[r²SCAN+rVV10 shifted to the HSE06 gap] C17H13ClN2O (space group P-1): refractive index at 589 nm in a direction 50° from the b axis = 1.70, refractive index at 589 nm at 19° to the c axis = 1.96, n(589 nm) at 23° from the a axis = 2.13